isotropic Eliashberg theory in r2SCAN predicts that NiAl2 (#225) (spin-orbit: if heavy) has a r2SCAN superconducting transition temperature from isotropic Eliashberg theory including any spin-orbit correction of 0.0 K.